With DFT-PBEsol, we obtain for bismuth scandium oxide [#160] a cell volume V (hexagonal axes) of 213.0 Å³ and a number of formula units Z of 3.
With DFT-HSE06, we obtain for ScCoFeGe2 [F222] (remark: doubtful: a missing or small moment may come from starting with too little spin, or none) a cell volume V of 291.3 Å³ and a number of atoms in the cell of 20.